Computed values

InLaGe2 (#123) by r2SCAN → In quadrupolar coupling magnitude 144 MHz, highest-frequency In NQR line 23.9 MHz, EFG tensor eigenvalue V_zz for Ge 13.5 ×10²¹ V/m², asymmetry parameter η of the Ge EFG tensor 0.34, Ge quadrupolar coupling magnitude 63.8 MHz, highest-frequency Ge NQR line 10.5 MHz
SrGaAsO (P63mc) by r2SCAN → Ga quadrupolar coupling magnitude 17.3 MHz, highest-frequency Ga NQR line 8.66 MHz, EFG tensor eigenvalue V_zz for As -12.1 ×10²¹ V/m², asymmetry parameter η of the As EFG tensor 0.00, As quadrupolar coupling magnitude 91.0 MHz, highest-frequency As NQR line 45.5 MHz
RuNiLi4O6 (#5) by r2SCAN+U → Ru quadrupolar coupling magnitude 36.9 MHz, highest-frequency Ru NQR line 10.6 MHz
Ni6La12Sb (#204) by r2SCAN → Ni quadrupolar coupling magnitude 27.8 MHz, highest-frequency Ni NQR line 14.4 MHz, EFG tensor eigenvalue V_zz for Sb 0.00 ×10²¹ V/m²